First-principles data

scheelite WCaO$_4$; HSE06; softest optical mode frequency at q = 0 (negative if unstable) 84.83 cm⁻¹